Simulation summary

Task: estimate the r²SCAN result for BaIn2(P2O7)2 (C2/c).
Answer: highest LO frequency of the IR-active modes 1243 cm^-1

Q: What does r²SCAN and r²SCAN+rVV10 give for tellurium dioxide (P-1)?
A: The highest LO frequency of the IR-active modes is 756 cm^-1.

Q: What does r²SCAN and r²SCAN+rVV10 give for WMo2Te6 (P3m1)?
A: The highest LO frequency of the IR-active modes is 293 cm^-1.

Q: What does r²SCAN+U and HSE06 give for Y3WO7 (C222_1)?
A: The highest LO frequency of the IR-active modes is 836 cm^-1.

Task: estimate the r²SCAN result for YSb3O9 (Cmcm).
Answer: highest LO frequency of the IR-active modes 922 cm^-1

Q: What does r²SCAN and r²SCAN+rVV10 give for C14H10O6U (C2/m)?
A: The highest LO frequency of the IR-active modes is 3208 cm^-1.

Q: What does r²SCAN and r²SCAN+rVV10 give for AgAlSnSe4 (I-4)?
A: The highest LO frequency of the IR-active modes is 382 cm^-1.

Task: estimate the r²SCAN+U and HSE06 result for Ba2FeUO6 (Fm-3m).
Answer: highest LO frequency of the IR-active modes 669 cm^-1

Task: estimate the r²SCAN result for cadmium tetraphosphide (P2_1/c).
Answer: highest LO frequency of the IR-active modes 462 cm^-1

Task: estimate the r²SCAN+U and HSE06 result for Eu2FeH6 (Fm-3m).
Answer: highest LO frequency of the IR-active modes 1517 cm^-1

Task: estimate the r²SCAN+U and HSE06 result for SrCoAsO6 (P312).
Answer: highest LO frequency of the IR-active modes 723 cm^-1

Q: What does r²SCAN+U+rVV10 and HSE06 give for Mn5TiO12 (C2/m)?
A: The highest LO frequency of the IR-active modes is 728 cm^-1.

Task: estimate the r²SCAN result for Na3CaMg3AlF14 (R-3m).
Answer: highest LO frequency of the IR-active modes 669 cm^-1

Task: estimate the r²SCAN and r²SCAN+rVV10 result for HgCdTe2 (Cm).
Answer: highest LO frequency of the IR-active modes 158 cm^-1